Calculated properties

crystal	symmetry	method	result
Bi2OSr4	I4mm, no. 107	optB88-vdW	volume of the unit cell 453.5 Å³; number of formula units Z 2
Cd2Hg2S2SeTe	Pm, no. 6	Hartree-Fock	volume of the unit cell 248.3 Å³; number of formula units Z 1
CsLaS2	P6_3/mmc, no. 194	SevenNet-l3i5 (machine-learned potential)	volume of the unit cell 265.3 Å³; number of formula units Z 2; volume per atom 33.17 Å³
c-boron phosphide	-	PBE	volume of the unit cell 94.10 Å³; number of formula units Z 4
Cu2MgSe4Si	I-42m, no. 121	LDA	volume of the unit cell (16 atoms) 340.3 Å³
Hf2Zr2C3N	R-3m	PET-MAD-S 1.6 (machine-learned potential)	volume of the unit cell (hexagonal axes) 303.4 Å³; number of formula units Z 3
Cu3NiRu	Imm2, no. 44	HSE06	volume of the unit cell 119.4 Å³; number of formula units Z 2; volume per atom 11.94 Å³
SiGe2N4	P21/m	PET-OMAD-S (machine-learned potential)	volume of the unit cell 163.9 Å³; number of atoms in the cell 14